DFT results

Q: What does r2SCAN give for YAu7Ga5 [Imm2]?
A: The Y 4d projected DOS at the Fermi level (states/eV per Y atom) is 0.41, the Au 5d projected DOS at the Fermi level (states/eV per Au atom) is 0.062, the Ga 4s projected DOS at the Fermi level (states/eV per Ga atom) is 0.060 and the Ga 4p projected DOS at the Fermi level (states/eV per Ga atom) is 0.19.

Q: What does r2SCAN give for ScPd6Tl [P4/mmm, #123]?
A: The Sc 3d projected DOS at the Fermi level (states/eV per Sc atom) is 0.21, the Pd 4d projected DOS at the Fermi level (states/eV per Pd atom) is 0.56, the Tl 6s projected DOS at the Fermi level (states/eV per Tl atom) is 0.11 and the Tl 6p projected DOS at the Fermi level (states/eV per Tl atom) is 0.11.

Task: estimate the r2SCAN result for VMo2Cr [F-43m, #216].
Answer: V 3d projected DOS at the Fermi level (states/eV per V atom) 0.46, Mo 4d projected DOS at the Fermi level (states/eV per Mo atom) 0.33 and Cr 3d projected DOS at the Fermi level (states/eV per Cr atom) 0.55

Q: What does r2SCAN give for LaNi5Sn [P6_3/mmc, #194]?
A: The La 5d projected DOS at the Fermi level (states/eV per La atom) is 0.28, the La 4f projected DOS at the Fermi level (states/eV per La atom) is 0.075, the Ni 3d projected DOS at the Fermi level (states/eV per Ni atom) is 0.68, the Sn 5s projected DOS at the Fermi level (states/eV per Sn atom) is 0.053 and the Sn 5p projected DOS at the Fermi level (states/eV per Sn atom) is 0.42.

Task: estimate the r2SCAN result for Ca2Zn4AlSi3 [P-4m2, #115].
Answer: Ca 3d projected DOS at the Fermi level (states/eV per Ca atom) 0.19, Zn 3d projected DOS at the Fermi level (states/eV per Zn atom) 0.012, Al 3p projected DOS at the Fermi level (states/eV per Al atom) 0.24 and Si 3p projected DOS at the Fermi level (states/eV per Si atom) 0.25

Q: What does r2SCAN give for Ti2CoB2 [P4/mbm]?
A: The Ti 3d projected DOS at the Fermi level (states/eV per Ti atom) is 0.57, the Co 3d projected DOS at the Fermi level (states/eV per Co atom) is 0.40 and the B 2p projected DOS at the Fermi level (states/eV per B atom) is 0.14.

Task: estimate the r2SCAN result for TaFeIrGa [F-43m, #216].
Answer: Ta 5d projected DOS at the Fermi level (states/eV per Ta atom) 0.22, Fe 3d projected DOS at the Fermi level (states/eV per Fe atom) 0.47, Ir 5d projected DOS at the Fermi level (states/eV per Ir atom) 0.24, Ga 4s projected DOS at the Fermi level (states/eV per Ga atom) 0.015 and Ga 4p projected DOS at the Fermi level (states/eV per Ga atom) 0.13

Task: estimate the r2SCAN result for Ta4InC2S [P-6m2, #187].
Answer: Ta 5d projected DOS at the Fermi level (states/eV per Ta atom) 0.50, In 5s projected DOS at the Fermi level (states/eV per In atom) 0.056, In 5p projected DOS at the Fermi level (states/eV per In atom) 0.13, C 2p projected DOS at the Fermi level (states/eV per C atom) 0.079 and S 3p projected DOS at the Fermi level (states/eV per S atom) 0.086

Task: estimate the r2SCAN result for Y8Cu [P-62m, #189].
Answer: Y 4d projected DOS at the Fermi level (states/eV per Y atom) 0.47 and Cu 3d projected DOS at the Fermi level (states/eV per Cu atom) 0.035

Task: estimate the r2SCAN result for Fr2Tl2Pb [C2/c, #15].
Answer: Tl 6s projected DOS at the Fermi level (states/eV per Tl atom) 0.031, Tl 6p projected DOS at the Fermi level (states/eV per Tl atom) 0.34, Pb 6s projected DOS at the Fermi level (states/eV per Pb atom) 0.010 and Pb 6p projected DOS at the Fermi level (states/eV per Pb atom) 0.38

Q: What does r²SCAN+rVV10 give for MnRuSb6 [C2/m, #12]?
A: The Mn 3d projected DOS at the Fermi level (states/eV per Mn atom) is 0.066, the Ru 4d projected DOS at the Fermi level (states/eV per Ru atom) is 0.037, the Sb 5s projected DOS at the Fermi level (states/eV per Sb atom) is 0.004 and the Sb 5p projected DOS at the Fermi level (states/eV per Sb atom) is 0.022.

Task: estimate the r2SCAN result for TaCo3Ga2 [P-3m1, #164].
Answer: Ta 5d projected DOS at the Fermi level (states/eV per Ta atom) 0.37, Co 3d projected DOS at the Fermi level (states/eV per Co atom) 0.22, Ga 4s projected DOS at the Fermi level (states/eV per Ga atom) 0.006 and Ga 4p projected DOS at the Fermi level (states/eV per Ga atom) 0.071

Q: What does r2SCAN give for NaLaCu2P2 [P-3m1]?
A: The La 5d projected DOS at the Fermi level (states/eV per La atom) is 0.23, the La 4f projected DOS at the Fermi level (states/eV per La atom) is 0.033, the Cu 3d projected DOS at the Fermi level (states/eV per Cu atom) is 0.054 and the P 3p projected DOS at the Fermi level (states/eV per P atom) is 0.11.

Task: estimate the r2SCAN result for Mg5Pd4Ag [P4/mmm, #123].
Answer: Pd 4d projected DOS at the Fermi level (states/eV per Pd atom) 0.19 and Ag 4d projected DOS at the Fermi level (states/eV per Ag atom) 0.029

Q: What does r2SCAN give for CoCuSn4 [P4/mmm, #123]?
A: The Co 3d projected DOS at the Fermi level (states/eV per Co atom) is 0.63, the Cu 3d projected DOS at the Fermi level (states/eV per Cu atom) is 0.070, the Sn 5s projected DOS at the Fermi level (states/eV per Sn atom) is 0.080 and the Sn 5p projected DOS at the Fermi level (states/eV per Sn atom) is 0.18.

Task: estimate the r2SCAN result for Y2Ni4ZnGa3 [P-4m2, #115].
Answer: Y 4d projected DOS at the Fermi level (states/eV per Y atom) 0.79, Ni 3d projected DOS at the Fermi level (states/eV per Ni atom) 0.54, Zn 3d projected DOS at the Fermi level (states/eV per Zn atom) 0.017, Ga 4s projected DOS at the Fermi level (states/eV per Ga atom) 0.056 and Ga 4p projected DOS at the Fermi level (states/eV per Ga atom) 0.52

Task: estimate the r2SCAN result for Sr5Rh2Ag [I4/mcm, #140].
Answer: Sr 4d projected DOS at the Fermi level (states/eV per Sr atom) 0.56, Rh 4d projected DOS at the Fermi level (states/eV per Rh atom) 0.54 and Ag 4d projected DOS at the Fermi level (states/eV per Ag atom) 0.018

Task: estimate the r2SCAN result for V2W [Fd-3m, #227].
Answer: V 3d projected DOS at the Fermi level (states/eV per V atom) 0.48 and W 5d projected DOS at the Fermi level (states/eV per W atom) 0.36

Q: What does r²SCAN+rVV10 give for CrMoS4 [P-6m2, #187]?
A: The Cr 3d projected DOS at the Fermi level (states/eV per Cr atom) is 0.21, the Mo 4d projected DOS at the Fermi level (states/eV per Mo atom) is 0.028 and the S 3p projected DOS at the Fermi level (states/eV per S atom) is 0.034.

Q: What does r2SCAN give for Pt5ZnP [P4/mmm]?
A: The Pt 5d projected DOS at the Fermi level (states/eV per Pt atom) is 0.45, the Zn 3d projected DOS at the Fermi level (states/eV per Zn atom) is 0.006 and the P 3p projected DOS at the Fermi level (states/eV per P atom) is 0.13.

Task: estimate the r2SCAN result for ScCrC2 [P63/mmc].
Answer: Sc 3d projected DOS at the Fermi level (states/eV per Sc atom) 0.37, Cr 3d projected DOS at the Fermi level (states/eV per Cr atom) 0.86 and C 2p projected DOS at the Fermi level (states/eV per C atom) 0.093

Task: estimate the r2SCAN result for TaCoPd2 [Amm2].
Answer: Ta 5d projected DOS at the Fermi level (states/eV per Ta atom) 0.69, Co 3d projected DOS at the Fermi level (states/eV per Co atom) 0.58 and Pd 4d projected DOS at the Fermi level (states/eV per Pd atom) 0.21

Task: estimate the r2SCAN result for Sc2ZrN2 [R-3m].
Answer: Sc 3d projected DOS at the Fermi level (states/eV per Sc atom) 0.34, Zr 4d projected DOS at the Fermi level (states/eV per Zr atom) 0.33 and N 2p projected DOS at the Fermi level (states/eV per N atom) 0.041

Q: What does r2SCAN give for Ti4VIn3 [P4/mmm, #123]?
A: The Ti 3d projected DOS at the Fermi level (states/eV per Ti atom) is 0.96, the V 3d projected DOS at the Fermi level (states/eV per V atom) is 0.67, the In 5s projected DOS at the Fermi level (states/eV per In atom) is 0.009 and the In 5p projected DOS at the Fermi level (states/eV per In atom) is 0.14.

Q: What does r2SCAN give for BaLaPd2Zn2 [P-3m1, #164]?
A: The Ba 5d projected DOS at the Fermi level (states/eV per Ba atom) is 0.90, the La 5d projected DOS at the Fermi level (states/eV per La atom) is 1.36, the La 4f projected DOS at the Fermi level (states/eV per La atom) is 0.10, the Pd 4d projected DOS at the Fermi level (states/eV per Pd atom) is 0.14 and the Zn 3d projected DOS at the Fermi level (states/eV per Zn atom) is 0.008.

Task: estimate the r2SCAN result for Hf5RuZn4 [P4/mmm, #123].
Answer: Hf 5d projected DOS at the Fermi level (states/eV per Hf atom) 0.42, Ru 4d projected DOS at the Fermi level (states/eV per Ru atom) 0.26 and Zn 3d projected DOS at the Fermi level (states/eV per Zn atom) 0.008

Task: estimate the r2SCAN result for Ni12ZnGe3 [P4/mmm, #123].
Answer: Ni 3d projected DOS at the Fermi level (states/eV per Ni atom) 0.69, Zn 3d projected DOS at the Fermi level (states/eV per Zn atom) 0.011, Ge 4s projected DOS at the Fermi level (states/eV per Ge atom) 0.024 and Ge 4p projected DOS at the Fermi level (states/eV per Ge atom) 0.10

Q: What does r2SCAN give for AcAg2Ge2 [I4/mmm, #139]?
A: The Ac 6d projected DOS at the Fermi level (states/eV per Ac atom) is 0.38, the Ac 5f projected DOS at the Fermi level (states/eV per Ac atom) is 0.080, the Ag 4d projected DOS at the Fermi level (states/eV per Ag atom) is 0.054, the Ge 4s projected DOS at the Fermi level (states/eV per Ge atom) is 0.022 and the Ge 4p projected DOS at the Fermi level (states/eV per Ge atom) is 0.28.

Task: estimate the r2SCAN result for MgTi2Pd4Zn [R-3m].
Answer: Ti 3d projected DOS at the Fermi level (states/eV per Ti atom) 1.54, Pd 4d projected DOS at the Fermi level (states/eV per Pd atom) 0.30 and Zn 3d projected DOS at the Fermi level (states/eV per Zn atom) 0.007

Q: What does r2SCAN give for Ba3NiZn3 [C2/m, #12]?
A: The Ba 5d projected DOS at the Fermi level (states/eV per Ba atom) is 0.85, the Ni 3d projected DOS at the Fermi level (states/eV per Ni atom) is 0.40 and the Zn 3d projected DOS at the Fermi level (states/eV per Zn atom) is 0.005.

Q: What does r²SCAN+rVV10 give for CrP2S6 [R3]?
A: The Cr 3d projected DOS at the Fermi level (states/eV per Cr atom) is 0.92, the P 3p projected DOS at the Fermi level (states/eV per P atom) is 0.088 and the S 3p projected DOS at the Fermi level (states/eV per S atom) is 0.76.

Q: What does r2SCAN give for Sc2MgS [R-3m, #166]?
A: The Sc 3d projected DOS at the Fermi level (states/eV per Sc atom) is 1.02 and the S 3p projected DOS at the Fermi level (states/eV per S atom) is 0.094.